formula; space group; functional; result
monoclinic platinum palladium selenide (PtPdSe4); No. 12; rVV10; volume of the unit cell (12 atoms) 256.5 Å³
monoclinic CoMoNi2Si4W; No. 5; HSE06; "volume of the unit cell (Z = 4) 495.3 Å³; volume per atom 13.76 Å³"